{"compound": "Ca2SnGeTe4", "space_group": "No. 10", "method": "SevenNet-l3i5 (machine-learned potential)", "unit-cell volume [Å³]": 256.0, "number of formula units Z": 1}
{"compound": "3R-AgAlO2", "method": "HSE06", "unit-cell volume (hexagonal axes) [Å³]": 132.5, "number of atoms in the cell": 12}
{"compound": "LaSc5Zn6", "space_group": "Immm", "method": "r²SCAN", "volume of the unit cell [Å³]": 474.7, "number of formula units Z": 2, "volume per atom [Å³]": 19.78}
{"compound": "FeNi2", "space_group": "No. 139", "method": "EAM (force field)", "volume of the unit cell (Z = 2) [Å³]": 62.88}
{"compound": "K8LiAlP4", "space_group": "C2/m", "method": "GGA-PBE", "cell volume [Å³]": 1016, "number of atoms in the cell": 28}
{"compound": "ZrV4Se10", "space_group": "No. 164", "method": "r2SCAN+rVV10", "cell volume V [Å³]": 319.9, "number of atoms in the cell": 15}
{"compound": "L21 ZrNi2Al", "method": "LAK", "unit cell volume [Å³]": 233.6, "number of atoms in the cell": 16, "volume per atom [Å³]": 14.60}
{"compound": "3R-WSe2", "method": "PBE+D3(BJ)", "unit cell volume (hexagonal axes) [Å³]": 178.3, "number of formula units Z": 3, "volume per atom [Å³]": 19.82}